Computed values

- Na2LaScSeS3 (No. 6): WC unit cell volume (Z = 1) 186.1 Å³, volume per atom 23.26 Å³
- CsCl-type YIr: r²SCAN unit cell volume 39.90 Å³, number of atoms in the cell 2